Calculated properties

tetragonal Ti5Se4 [I4/m]
functional: PET-OMAD-S (machine-learned potential)
volume of the conventional unit cell: 316.4 Å³
number of atoms in the cell: 18

double perovskite Ba2CaTeO6
functional: r2SCANh
unit-cell volume (Z = 4): 590.4 Å³